| formula | symmetry | system | method | remark | result |
|---|---|---|---|---|---|
| Ba₃Sr₂Ag₂ | C2/m, #12 | - | DFT-r2SCAN | - | asymmetry parameter η of the Sr EFG tensor 0.05; asymmetry parameter η of the Ag EFG tensor 0.57 |
| Nd2Sb | I4/mmm | - | r²SCAN+rVV10 | 4f levels left out | DOS at the Fermi level (SOC included) 0.85 per eV per atom |
| NbV₈W₃ | P3m1, #156 | - | DFT-r2SCAN | - | interband ε_2 averaged over 800–2500 nm 43 |
| wurtz-stannite Cu₂FeSiS₄ | - | - | DFT-r2SCAN | - | B_0 85 GPa |
| KOsONCl₅ | P2₁/m, #11 | - | r²SCAN+rVV10 | - | T_N 7.9 K; mean-field transition temperature T_MF 50 K; Weiss constant θ -47 K; magnon energy bandwidth 27 meV; max. magnon speed 25 km/s |
| NbMnB | Pmma, #51 | - | DFT-r2SCAN | - | E_f -0.49 eV atom⁻¹ |
| ordered In₀.₅Al₀.₅N | Pna2₁, #33 | (010)-oriented surface, N termination above InAl | DFT-r2SCAN | - | filled surface-state level above E_v 0.21 eV; direction-averaged surface stress (tensile positive) -0.5 N/m |
| TiIrGeSi | P4mm, #99 | same cell size and shape as RuIrGeSi | SG4 | - | calculated electronic band gap 0.00 eV |
| InAs(110) (F4̄3m) deposited on BeAl₂O₄(010) (Pnma) | - | - | r²SCAN+rVV10 with HSE06 band edges | - | band offset VBM(film) − VBM(substrate) 3.71 eV; band offset CBM(film) − CBM(substrate) -4.40 eV |
| LiNbO3-type LiTaO₃ | - | Li_Ta, in the growth regime where the defect forms most readily | r²SCAN with HSE06 band edges | - | E_form at the VBM (q = 0) 5.56 eV; E_form at the VBM (q = -1) 7.78 eV; E_form at the VBM (q = -2) 10.24 eV; E_form at the VBM (q = -4) 13.32 eV |
| ScZrPt₄Ga₂ | P6̄m2, #187 | - | DFT-r2SCAN | - | calculated electronic band gap 0.00 eV |
| CmPd₃ | - | (111) surface slab, thickness ≈ 7 Å, Zr substituted for the outermost Cm | DFT-HSE06 | - | magnetization M 0.59 μB per atom |
| Mg₂Ga₈Al | P4/mmm, #123 | - | DFT-r2SCAN | - | imaginary part of the dielectric constant due to interband transitions at 3 eV 9.4; imaginary part of the dielectric constant due to interband transitions at 5 eV 2.1 |
| TiRhAu₄ | Cm, #8 | - | DFT-r2SCAN | - | B_0 146 GPa |
| HgCd₂S₃ | Cmc2₁, #36 | Li_Hg | r²SCAN+rVV10 with HSE06 band edges | further charges may be stable | (+/-) CTL above the VBM 0.07 eV; (+/-) CTL below the CBM 1.54 eV |
| Ba₃Si₂As₄ | C2/c, #15 | Ge_As, 8f site at (0.25, 0.2, 0.29), most favorable growth conditions for the defect | r²SCAN+rVV10 with HSE06 band edges | - | E_form at the VBM (q = +1) 1.01 eV; E_form at the VBM (q = 0) 1.18 eV; E_form at the VBM (q = -1) 2.04 eV |
| Ba₃ZrIr₂O₉ | P6₃/mmc, #194 | 300 K | DFT-r2SCAN | - | phonon frequency below which 50% of the heat is carried 57 1/cm; phonon frequency below which 90% of the heat is carried 205 1/cm |
| Y₈AuAs₃Te₄ | R3̄m, #166 | - | r²SCAN+rVV10 | - | magnetization M 0.05 μB per atom |
| Na₂CuAs | Cmcm, #63 | 300 K | DFT-r2SCAN | - | a-axis lattice thermal conductivity 1.8 W/mK; lattice thermal conductivity κ_l in the b direction 1.9 W/mK; κ_L along c 2.8 W/mK |
| YbPdCu4 | F-43m | - | DFT-r2SCAN | - | B_0 125 GPa |
| Ga3AlN4 | Pm | N on Ga's site, site 1b at 0.0 0.5 0.5 | r²SCAN with HSE06 band edges | further charges may be stable | spectral width of the emission at T = 300 K (h⁺ capture, initial q = 0) 0.54 eV |
| AgCuGa₂Se₄ | I4̄2m, #121 | same cell size and shape as AgCuAl₂Se₄ | DFT-PBEsol | - | calculated electronic band gap 0.00 eV |
| La₂IrSn | P2₁/m, #11 | - | DFT-r2SCAN | - | interband ε_2 averaged over 800–2500 nm 33 |
| AgMg₂InS₄ | I4̄2m, #121 | N_S | DD-RSH-CAM | - | (0/-) CTL above the VBM 1.65 eV; (0/-) CTL below the CBM 1.96 eV |
| Ge7Si2C | R3m | at 3 GPa | DFT-r2SCAN | - | ΔV/V -3.236 % |
| LaBiS₃ | P2₁/c, #14 | - | r²SCAN shifted to the HSE06 gap + spin-orbit coupling | - | refractive index at 589 nm at 23° to the c axis 3.37; refractive index for 589 nm light polarised parallel to the b-axis 4.07; real part of the refractive index at 589 nm with the electric field 28° off the a axis 4.08 |
| Rb₂PrCl₅ | Pnma, #62 | - | r²SCAN+rVV10 | - | RMS atomic displacement (Cl, a axis, 298 K) 0.156 Å; rms displacement of Cl along the b axis at 298 K 0.136 Å; root mean square atomic displacement (Cl, ∥ c, 298 K) 0.141 Å |
| Si₈H₁₉AlCl₂N₂ | P2₁, #4 | - | rVV10 | - | hole effective mass m_h* harmonically averaged over directions 2.296 m₀ |
| Y₆Ge₂BiSe₃ | C2/m, #12 | - | r²SCAN+rVV10 | - | E_f -1.63 eV atom⁻¹ |
| FeCrN2 | I-42d | - | DFT-r2SCAN | - | electric field gradient (EFG) V_zz at nitrogen nuclei -0.37 ×10²¹ V/m²; asymmetry parameter η of the N EFG tensor 0.27; abs(C_Q) for N 0.184 MHz; highest-frequency N NQR line 0.150 MHz |
| Be₂Cd₃STe₄ | Imm2, #44 | 4 GPa | DFT-HSE06 | - | calculated minimum direct band gap 1.999 eV |
| KInCl₃ | R3, #146 | - | r²SCAN+D3(BJ)-ATM | - | E_f -1.70 eV atom⁻¹ |